{"compound": "CeCs2I6", "space_group": "No. 128", "method": "PBE", "magnetic moment per formula unit [μB]": 0.00}
{"compound": "MoReS8Ti2", "space_group": "No. 156", "method": "PBE", "remark": "another spin order may be lower", "magnetic moment per formula unit [μB]": 0.51}
{"compound": "LuTaO4 (lutetium orthotantalate)", "space_group": "No. 88", "method": "r2SCAN", "magnetic moment per formula unit [μB]": 0.00}
{"compound": "Mn4TaTi", "space_group": "No. 164", "method": "PBEsol", "remark": "doubtful", "magnetic moment per formula unit [μB]": 0.41}
{"compound": "BBe4Ni5", "space_group": "No. 12", "method": "r2SCAN", "magnetic moment per formula unit [μB]": 0.00}
{"compound": "zinc-blende manganese monoselenide", "space_group": "No. 216", "method": "r2SCAN", "remark": "other calculations of this phase find no net moment", "magnetic moment per formula unit [μB]": 5.0}
{"compound": "I6Mg2Zr", "space_group": "No. 11", "method": "r2SCAN+rVV10", "magnetic moment per formula unit [μB]": 0.00}
{"compound": "Ga3SiY4", "space_group": "No. 25", "method": "r2SCAN", "magnetic moment per formula unit [μB]": 1.24}
{"compound": "NPThZn", "space_group": "No. 166", "method": "r2SCAN", "magnetic moment per formula unit [μB]": 0.00}
{"compound": "epsilon-InNi", "method": "r2SCAN", "magnetic moment per formula unit [μB]": 0.00}
{"compound": "SrSi2", "space_group": "P6/mmm", "method": "r2SCAN", "magnetic moment per formula unit [μB]": 0.00}
{"compound": "Na3AlF6 (sodium aluminum hexafluoride)", "space_group": "No. 146", "method": "r2SCAN", "magnetic moment per formula unit [μB]": 0.00}